Calculated properties

r2SCAN+rVV10 run on orthorhombic Co5V3TiScLi3Ge5 in No. 44 finished: formation energy from the elements = -0.41 eV per atom
HSE06 hybrid DFT run on V12Cu3Ni in I4/mmm finished: formation energy from the elements = 0.04 eV per atom